Simulation summary

* Ni12In3Sb (P4/mmm): r²SCAN DOS at E_F with SOC 0.66 per eV per atom
* Hf-Nb compound HfNb (P2_1/m): r²SCAN DOS at E_F with SOC 1.32 per eV per atom, spin-orbit-corrected cohesive energy E_coh 6.12 eV/atom
* Sr-Ag-Au compound SrAg3Au8 (R3m): r²SCAN DOS at E_F with SOC 0.24 per eV per atom
* Sc-Ir-Ag compound Sc4Ir3Ag (P4/mmm): r²SCAN DOS at E_F with SOC 0.29 per eV per atom
* Mg2TaNb3N6 (C2/m): r²SCAN DOS at E_F with SOC 0.09 per eV per atom, spin-orbit-corrected cohesive energy E_coh 6.17 eV/atom
* CuTlIO6 (P312): r²SCAN DOS at E_F with SOC 0.17 per eV per atom
* chromium iridium aluminum boride (Cr2IrAl2B2) (Cmmm): r²SCAN DOS at E_F with SOC 0.27 per eV per atom, spin-orbit-corrected cohesive energy E_coh 5.29 eV/atom
* Hf-Ni-Pd-Zn compound HfNiPdZn (F-43m): r²SCAN DOS at E_F with SOC 0.54 per eV per atom
* Ta5Cr4Rh (P4/mmm): r²SCAN DOS at E_F with SOC 0.59 per eV per atom, spin-orbit-corrected cohesive energy E_coh 5.75 eV/atom
* Ba8PtO2 (C2/m): r²SCAN+rVV10 DOS at E_F with SOC 0.62 per eV per atom